DFT results

According to r2SCAN+rVV10, Hg2CdTe2Se (space group Cmc21) has a conventional cell volume of 782.4 Å³ and a number of formula units Z of 4.
At the rev-vdW-DF2 level, FeBr₃ (space group R3̄) (remark: not the ground state) shows a conventional cell volume (hexagonal axes) of 647.7 Å³ and a number of formula units Z of 6.
According to r²SCAN, Cr₂BaRb₂O₈ (space group R3̄m) has a conventional cell volume (hexagonal axes, Z = 3) of 647.4 Å³ and a volume per atom of 16.60 Å³.
According to MACE-MPA-0+D3(BJ) (machine-learned potential), YAlO2S (space group P4mm) has a conventional cell volume (Z = 1) of 72.05 Å³ and a volume per atom of 14.41 Å³.
According to r2SCAN+U, inverse spinel Co₂NiO₄ (space group P4₁22) has a conventional cell volume (28 atoms) of 270.8 Å³ and a volume per atom of 9.670 Å³.
At the GGA-PBE level, Mg₃SSe₂ (space group P3m1) shows a conventional cell volume of 153.4 Å³, a number of atoms in the cell of 6 and a volume per atom of 25.56 Å³.
According to r²SCAN, c-BN has a conventional cell volume (8 atoms) of 47.04 Å³.
At the PET-OMat-S+D3(BJ) (machine-learned potential) level, MoSeTe (space group R3m) shows a conventional cell volume (hexagonal axes) of 196.3 Å³ and a number of atoms in the cell of 9.
At the MACE-MPA-0 (machine-learned potential) level, CdSiCO (space group P3m1) shows a conventional cell volume of 55.98 Å³, a number of atoms in the cell of 4 and a volume per atom of 14.00 Å³.
According to r2SCAN+rVV10, Bi₃SnPt₂ (space group P2₁) has a conventional cell volume of 297.7 Å³ and a number of formula units Z of 2.
According to r²SCAN, AlCu₃Ca₂Ge₄ (space group C222) has a conventional cell volume (20 atoms) of 355.0 Å³ and a volume per atom of 17.75 Å³.
According to GGA-PBEsol, Sn₄La (space group Cmcm) has a conventional cell volume of 538.1 Å³ and a number of formula units Z of 4.
At the MACE-MPA-0 (machine-learned potential) level, Pt2Pd2Ni5 (space group C2/m) shows a conventional cell volume (Z = 2) of 235.8 Å³.
At the LDA level, MoAlO4 (space group Cmmm) shows a conventional cell volume (Z = 2) of 115.6 Å³.
According to PET-MAD-S 1.6 (machine-learned potential), Ga₄Pd₂Cu₂Y₃ (space group Cm) has a conventional cell volume (Z = 2) of 403.0 Å³.
At the r²SCAN level, Zr₂HfSr₂O₈ (space group C2/m) shows a conventional cell volume of 398.0 Å³ and a number of formula units Z of 2.
At the r²SCAN level, U₂La₂O₉ (space group P3̄m1) shows a conventional cell volume (13 atoms) of 181.5 Å³.
According to GGA-PBEsol, Sr₂BaSb₂ (space group P3̄m1) has a conventional cell volume (5 atoms) of 194.9 Å³.
According to r²SCAN, AuAgRh₂Ti₃ (space group Cmmm) has a conventional cell volume of 443.5 Å³ and a number of atoms in the cell of 28.
According to PET-OMat-S (machine-learned potential), HfInNaF₆ (space group P312) has a conventional cell volume of 174.2 Å³ and a number of formula units Z of 1.
At the revTPSS level, WRu4Ir (space group Amm2) shows a conventional cell volume of 165.3 Å³ and a number of formula units Z of 2.
According to r²SCAN, BiBa₂CsO₅ (space group Immm) has a conventional cell volume (18 atoms) of 350.5 Å³.
At the r2SCAN+rVV10 level, IrTeI (space group P2₁/m) shows a conventional cell volume of 167.4 Å³ and a number of formula units Z of 2.
At the HISS level, AgLu₂C (space group R3̄m) shows a conventional cell volume (hexagonal axes) of 238.0 Å³, a number of atoms in the cell of 12 and a volume per atom of 19.84 Å³.
At the optB88-vdW level, BiHgBaRb (space group F4̄3m) shows a conventional cell volume of 642.0 Å³ and a number of formula units Z of 4.
According to r²SCAN, Cs₄BeAl₃Ti₃O₁₆As (space group P1) has a conventional cell volume of 491.4 Å³ and a number of atoms in the cell of 28.
At the r2SCAN+rVV10 level, wurtzite ZnTe (space group P6₃mc) shows a conventional cell volume of 112.5 Å³ and a number of atoms in the cell of 4.
At the HSE level, Zr₂N₂Se (space group P6₃/mmc) shows a conventional cell volume of 151.3 Å³, a number of atoms in the cell of 10 and a volume per atom of 15.13 Å³.
According to r²SCAN, PaGe₃ (space group Pm3̄m) has a conventional cell volume (4 atoms) of 77.00 Å³.
At the r²SCAN level, Y₇GeS₅ (space group Cmcm) shows a conventional cell volume of 1170 Å³ and a number of atoms in the cell of 52.
According to PET-MAD-S 1.6 (machine-learned potential), TaLiNCl (space group P6̄m2) has a conventional cell volume (Z = 2) of 105.4 Å³.
At the GGA-PBEsol level, AgCd2GaS2Se2 (space group Cm) shows a conventional cell volume of 391.1 Å³ and a number of atoms in the cell of 16.